Calculated properties

Bi2GeO5 (space group Cmc21); DFT-r2SCAN; specific heat at 300 K 0.282 J/(g K)
monoclinic GaAlO₃; DFT-r2SCAN; specific heat at 300 K 0.595 J/(g K)
Ga₄As₃N (space group P4̄3m); DFT-r2SCAN; specific heat at 300 K 0.349 J/(g K)